Crystal; Symmetry; Case; Functional; Remark; Result
orthorhombic Na₃BeAlSi₂O₈; P2₁2₁2, orthorhombic; electron carriers; r2SCAN+SOC; -; "maximum power factor divided by relaxation time at 300 K 2.9 ×10¹⁰ W/(m K² s); maximum power factor divided by relaxation time at 600 K 8.2 ×10¹⁰ W/(m K² s); maximum power factor divided by relaxation time at 900 K 15 ×10¹⁰ W/(m K² s)"
tetragonal Ca₃MgSe₄ (calcium magnesium selenide); P4/mmm, tetragonal; electron carriers; HSE06+SOC; -; "maximum power factor divided by relaxation time at 300 K 5.8 ×10¹⁰ W/(m K² s); maximum power factor divided by relaxation time at 600 K 21 ×10¹⁰ W/(m K² s); maximum power factor divided by relaxation time at 900 K 44 ×10¹⁰ W/(m K² s)"
orthorhombic MgPt₃O₆ (magnesium platinum oxide); Cmmm, orthorhombic; electron carriers; HSE06+SOC; -; "maximum power factor divided by relaxation time at 300 K 19 ×10¹⁰ W/(m K² s); maximum power factor divided by relaxation time at 600 K 41 ×10¹⁰ W/(m K² s); maximum power factor divided by relaxation time at 900 K 54 ×10¹⁰ W/(m K² s)"
Ba4SrO5; I4/m; electrons; HSE06+SOC; -; "maximum power factor divided by relaxation time at 300 K 11 ×10¹⁰ W/(m K² s); maximum power factor divided by relaxation time at 600 K 30 ×10¹⁰ W/(m K² s); maximum power factor divided by relaxation time at 900 K 51 ×10¹⁰ W/(m K² s)"
SmCuPb; P63mc; holes; DFT-HSE06; -; "maximum power factor divided by relaxation time at 300 K 0.32 ×10¹⁰ W/(m K² s); maximum power factor divided by relaxation time at 600 K 0.51 ×10¹⁰ W/(m K² s); maximum power factor divided by relaxation time at 900 K 1.8 ×10¹⁰ W/(m K² s)"
orthorhombic ZnAlON; Pmc2₁, orthorhombic; holes in the valence band; r2SCAN+SOC; -; "maximum power factor divided by relaxation time at 300 K 17 ×10¹⁰ W/(m K² s); maximum power factor divided by relaxation time at 600 K 39 ×10¹⁰ W/(m K² s); maximum power factor divided by relaxation time at 900 K 67 ×10¹⁰ W/(m K² s)"
monoclinic Cu₂ZnSiTe₃S; Cm, monoclinic; holes in the valence band; r2SCAN+SOC; The undoped crystal's own electrons and holes change the coefficient by 10 μV/K or more up to 10¹⁸ per cm³ at 600 K and up to 10¹⁹ at 900 K, and the second set's often at heavier doping and lower temperature too. Those values, of which some even have their sign reversed, hang on the gap, and on giving electrons and holes the same relaxation time. r2SCAN usually makes a gap too narrow. HSE06 gives these bands a gap of 1.02 eV; highest power factor normalised by the relaxation time at 300 K with a Seebeck coefficient of magnitude no less than 100 microvolts per K 4.7 ×10¹⁰ W/(m K² s)
Y2SnTe4; C2/m; holes; HSE06+SOC; -; highest power factor normalised by the relaxation time at 300 K with a Seebeck coefficient of magnitude no less than 100 microvolts per K 3.4 ×10¹⁰ W/(m K² s)
monoclinic PON; Cc, monoclinic; electron carriers; HSE06+SOC; -; "maximum power factor divided by relaxation time at 300 K 4.5 ×10¹⁰ W/(m K² s); maximum power factor divided by relaxation time at 600 K 13 ×10¹⁰ W/(m K² s); maximum power factor divided by relaxation time at 900 K 26 ×10¹⁰ W/(m K² s)"
orthorhombic Cs₄Mg₃H₁₀ (cesium magnesium hydride); Cmce, orthorhombic; electron carriers; HSE06+SOC; -; highest power factor normalised by the relaxation time at 300 K with a Seebeck coefficient of magnitude no less than 100 microvolts per K 7.1 ×10¹⁰ W/(m K² s)
tetragonal Dy₂CdGe₂ (dysprosium cadmium germanide); P4/mbm, tetragonal; holes in the valence band; r2SCAN+SOC; The undoped crystal's own electrons and holes change the coefficient by 10 μV/K or more up to 10²¹ per cm³ at 300 K, up to 10²¹ at 600 K and up to 10²¹ at 900 K, and the second set's often at heavier doping and lower temperature too. Those values hang on the overlap, and on giving electrons and holes the same relaxation time. r2SCAN can close a real gap. In the DFT code and without spin-orbit coupling, HSE06 gives these bands no gap; "maximum power factor divided by relaxation time at 300 K 0.0010 ×10¹⁰ W/(m K² s); maximum power factor divided by relaxation time at 600 K 0.11 ×10¹⁰ W/(m K² s); maximum power factor divided by relaxation time at 900 K 0.98 ×10¹⁰ W/(m K² s)"
monoclinic BiScO₄ (bismuth scandium oxide); P2/c, monoclinic; holes in the valence band; r2SCAN+SOC; -; "maximum power factor divided by relaxation time at 300 K 20 ×10¹⁰ W/(m K² s); maximum power factor divided by relaxation time at 600 K 32 ×10¹⁰ W/(m K² s); maximum power factor divided by relaxation time at 900 K 35 ×10¹⁰ W/(m K² s)"
rhombohedral AlRhF₆ (aluminum rhodium fluoride); R3̄, rhombohedral; holes in the valence band; HSE06+SOC; The holes are so heavy that they may hop rather than move in bands, which the calculation assumes; "maximum power factor divided by relaxation time at 300 K 8.8 ×10¹⁰ W/(m K² s); maximum power factor divided by relaxation time at 600 K 6.2 ×10¹⁰ W/(m K² s); maximum power factor divided by relaxation time at 900 K 5.2 ×10¹⁰ W/(m K² s)"
tetragonal MoO₃ (molybdenum oxide); P4/nmm, tetragonal; electron carriers; r2SCAN+SOC; The undoped crystal's own electrons and holes change the coefficient by 10 μV/K or more up to 10¹⁹ per cm³ at 300 K, up to 10²⁰ at 600 K and up to 10²⁰ at 900 K, and the second set's often at heavier doping and lower temperature too. Those values hang on the gap, and on giving electrons and holes the same relaxation time. r2SCAN usually makes a gap too narrow. HSE06 gives these bands a gap of 0.82 eV; "maximum power factor divided by relaxation time at 300 K 13 ×10¹⁰ W/(m K² s); maximum power factor divided by relaxation time at 600 K 21 ×10¹⁰ W/(m K² s); maximum power factor divided by relaxation time at 900 K 26 ×10¹⁰ W/(m K² s)"
hexagonal NaBaP (sodium barium phosphide); P6̄2m, hexagonal; holes in the valence band; HSE06+SOC; -; "maximum power factor divided by relaxation time at 300 K 4.4 ×10¹⁰ W/(m K² s); maximum power factor divided by relaxation time at 600 K 17 ×10¹⁰ W/(m K² s); maximum power factor divided by relaxation time at 900 K 32 ×10¹⁰ W/(m K² s)"
tetragonal AgMg₂AlTe₄ (silver magnesium aluminum telluride); I4̄2m, tetragonal; electron carriers; HSE06+SOC; -; "maximum power factor divided by relaxation time at 300 K 8.2 ×10¹⁰ W/(m K² s); maximum power factor divided by relaxation time at 600 K 29 ×10¹⁰ W/(m K² s); maximum power factor divided by relaxation time at 900 K 50 ×10¹⁰ W/(m K² s)"
SnGe3Te4; Pmn21; holes; r2SCAN+SOC; The undoped crystal's own electrons and holes change the coefficient by 10 μV/K or more up to 10¹⁸ per cm³ at 600 K and up to 10¹⁹ at 900 K, and the second set's often at heavier doping and lower temperature too. Those values hang on the gap, and on giving electrons and holes the same relaxation time. r2SCAN usually makes a gap too narrow. HSE06 gives these bands a gap of 0.64 eV; highest power factor normalised by the relaxation time at 300 K with a Seebeck coefficient of magnitude no less than 100 microvolts per K 19 ×10¹⁰ W/(m K² s)
wolframite-type ScNbO4; P2/c; holes; HSE06+SOC; -; "maximum power factor divided by relaxation time at 300 K 25 ×10¹⁰ W/(m K² s); maximum power factor divided by relaxation time at 600 K 43 ×10¹⁰ W/(m K² s); maximum power factor divided by relaxation time at 900 K 48 ×10¹⁰ W/(m K² s)"
orthorhombic ZrS₃ (zirconium sulfide); Cmcm, orthorhombic; electron carriers; r2SCAN+SOC; -; highest power factor normalised by the relaxation time at 600 K with a Seebeck coefficient of magnitude no less than 100 microvolts per K 15 ×10¹⁰ W/(m K² s)
La₂Sn₂O₇ pyrochlore; -; holes in the valence band; HSE06+SOC; -; "maximum power factor divided by relaxation time at 300 K 19 ×10¹⁰ W/(m K² s); maximum power factor divided by relaxation time at 600 K 39 ×10¹⁰ W/(m K² s); maximum power factor divided by relaxation time at 900 K 45 ×10¹⁰ W/(m K² s)"
trigonal ordered Mg₀.₁₂₅Zn₀.₈₇₅O; P3m1, trigonal; electron carriers; r2SCAN+SOC; -; "maximum power factor divided by relaxation time at 300 K 1.9 ×10¹⁰ W/(m K² s); maximum power factor divided by relaxation time at 600 K 5.3 ×10¹⁰ W/(m K² s); maximum power factor divided by relaxation time at 900 K 9.6 ×10¹⁰ W/(m K² s)"
hexagonal intermetallic ThRh₂; P6₃/mmc, hexagonal; electron carriers; r2SCAN+SOC; The undoped crystal's own electrons and holes change the coefficient by 10 μV/K or more up to 10²¹ per cm³ at 300 K, up to 10²¹ at 600 K and up to 10²¹ at 900 K, and the second set's often at heavier doping and lower temperature too. Those values hang on the overlap, and on giving electrons and holes the same relaxation time. HSE06 gives these bands no gap; "maximum power factor divided by relaxation time at 300 K 0.41 ×10¹⁰ W/(m K² s); maximum power factor divided by relaxation time at 600 K 2.7 ×10¹⁰ W/(m K² s); maximum power factor divided by relaxation time at 900 K 5.2 ×10¹⁰ W/(m K² s)"
orthorhombic In₂TiO₅ (indium titanium oxide); Cmcm, orthorhombic; holes in the valence band; r2SCAN+SOC; -; "maximum power factor divided by relaxation time at 300 K 16 ×10¹⁰ W/(m K² s); maximum power factor divided by relaxation time at 600 K 28 ×10¹⁰ W/(m K² s); maximum power factor divided by relaxation time at 900 K 35 ×10¹⁰ W/(m K² s)"
rhombohedral TlDyS₂ (thallium dysprosium sulfide); R3̄m, rhombohedral; electron carriers; r2SCAN+SOC; -; "maximum power factor divided by relaxation time at 300 K 16 ×10¹⁰ W/(m K² s); maximum power factor divided by relaxation time at 600 K 45 ×10¹⁰ W/(m K² s); maximum power factor divided by relaxation time at 900 K 79 ×10¹⁰ W/(m K² s)"